Simulation summary

Q: What does r2SCAN+rVV10 give for rhombohedral AgCrTe2 in R3m?
A: The E above hull is 39 meV/atom, the E_coh per atom is 3.26 eV/atom, the density is 6.67 g/cm3 and the formation energy with SOC is -0.272 eV/atom.

Task: estimate the r2SCAN meta-GGA result for tetragonal Cu2ZnZrS4 in I-42m.
Answer: E above hull 68 meV/atom, E_coh per atom 4.30 eV/atom and density 4.31 g/cm3

Q: What does r2SCAN+rVV10 give for triclinic C18H16CdN14O2 in P-1?
A: The E above hull is 238 meV/atom, the E_coh per atom is 4.95 eV/atom and the density is 1.98 g/cm3.

Task: estimate the r2SCAN meta-GGA result for trigonal NaTl3Be2F8 in P-3m1.
Answer: E above hull 0.0 meV/atom, E_coh per atom 4.36 eV/atom, density 6.32 g/cm3 and formation energy with SOC -2.753 eV/atom